We ran r²SCAN+rVV10 on CaLu<sub>2</sub>Se<sub>4</sub> (space group P2/m, monoclinic) and found that its Fröhlich polaron coupling constant α<sub>e</sub> of conduction-band electrons is 1.41, its binding energy of the large electron polaron is 39.1 meV, its hole Fröhlich coupling constant α is 1.61, its large-polaron binding energy E<sub>p</sub> (holes) is 44.6 meV, its ⟨ħω_LO⟩ is 27 meV and its static dielectric constant used in the polaron calculation is 13.4. When Be<sub>4</sub>IBrF<sub>6</sub> (space group Cm, monoclinic) is calculated with DFT (r2SCAN), the Fröhlich polaron coupling constant α<sub>e</sub> of conduction-band electrons is 1.79, the binding energy of the large electron polaron is 147.5 meV, the ⟨ħω_LO⟩ is 80 meV and the ε<sub>∞</sub> (polaron model input) is 2.23. When LiSrP (space group Pnma, orthorhombic) is calculated with r²SCAN+rVV10, the Fröhlich polaron coupling constant α<sub>e</sub> of conduction-band electrons is 1.25, the binding energy of the large electron polaron is 44.8 meV, the hole Fröhlich coupling constant α is 1.19, the large-polaron binding energy E<sub>p</sub> (holes) is 42.8 meV, the ⟨ħω_LO⟩ is 35 meV and the static dielectric constant used in the polaron calculation is 17.2. We ran r²SCAN+rVV10 on NaInBr<sub>2</sub> (space group P4/mmm, tetragonal) and found that its Fröhlich polaron coupling constant α<sub>e</sub> of conduction-band electrons is 2.04, its binding energy of the large electron polaron is 37.1 meV, its hole Fröhlich coupling constant α is 1.69, its large-polaron binding energy E<sub>p</sub> (holes) is 30.6 meV, its ⟨ħω_LO⟩ is 18 meV and its static dielectric constant used in the polaron calculation is 18.7. When Na<sub>4</sub>InBr<sub>5</sub> (space group I4/mmm, tetragonal) is calculated with r²SCAN+rVV10, the Fröhlich polaron coupling constant α<sub>e</sub> of conduction-band electrons is 2.61, the binding energy of the large electron polaron is 57.4 meV, the large-polaron binding energy E<sub>p</sub> (holes) is 55.7 meV, the ⟨ħω_LO⟩ is 21 meV and the static dielectric constant used in the polaron calculation is 9.9.